First-principles data

Crystal	Space group	Case	Functional	Calculated electronic band gap [eV]
cubic Zr2AuS4	Fd-3m	-	hybrid DFT (HSE06)	0.00
monoclinic ThCaRb2O4	P2/m	(010) biaxial strain, ε = +3.6%	HISS	4.99